Calculated properties

Q: What does r2SCAN give for U2Sn2S7 (Imm2)?
A: The E_above_hull is 126 meV atom⁻¹, the cohesive energy of the solid is 4.55 eV/atom, the ρ is 6.43 g cm⁻³ and the formation energy with SOC is -1.100 eV/atom.